DFT results

Fe2Pt3Ni2 (space group #107) by r²SCAN (remark: another spin order may be lower) → total magnetic moment per formula unit 8.50 μB